We ran r2SCAN+U on CsK2CrF6 in P21/c and found that its mean net atomic charge of Cs from Bader analysis is 0.93 e, its mean net atomic charge of K from Bader analysis is 0.90 e, its mean net atomic charge of Cr from Bader analysis is 2.05 e and its mean net atomic charge of F from Bader analysis is -0.79 e.